{"formula": "Si3N4", "case": "P migration by the vacancy mechanism, β-phase, on N's site, paired with a vacancy of N, charge +1", "xc": "RPA+ on r2SCAN's orbitals", "remark": "At the highest saddle the closed shell isn't the lowest electronic state; this method missed its lab check", "energy barrier to migration along [0 0 1] [eV]": 4.91}